Calculated properties

Crystal	Space group	Functional	Unit cell volume (Z = 4) [Å³]	Volume per atom [Å³]
TiVGe<sub>4</sub>	F222	PBEsol	356.2	14.84